PBEsol predicts that HfPd2Cu in Pmmn, #59 has an E_f of -0.7 eV per atom.

vdW-DF-cx predicts that NaLiHSiB3O8 in P21/c, #14 has an E_f of -2.4 eV per atom.

r2SCAN predicts that Ba4Sr3 in I4/mmm has an E_f of 0.0 eV per atom.

r2SCAN gives Cu2Si in P-62m, #189 an E_f of 0.0 eV per atom.

r2SCAN+U predicts that Mg4NiMn3O8 in C222, #21 has an E_f of -2.4 eV per atom.

r2SCAN predicts that Hf4C3N in Pm-3m has an E_f of -1.3 eV per atom.

r2SCAN+rVV10 predicts that CaHgMo2O8 in P-1, #2 has an E_f of -2.2 eV per atom.

r2SCAN+rVV10 gives In2TiTa2Se6 in C2/m, #12 an E_f of -0.8 eV per atom.

PBEsol predicts that HfZrSnO6 in P3m1, #156 has an E_f of -2.9 eV per atom.

r2SCAN+rVV10 gives a random substitutional alloy of Mo(Se1−xSx)2 (x = 0.111) in P63/mmc, #194 an E_f of -0.8 eV per atom.

HSE06 gives Mg7CdO8 in R-3m an E_f of -2.6 eV per atom.

r2SCAN gives MnFe6Al3 in P21/m, #11 an E_f of -0.1 eV per atom.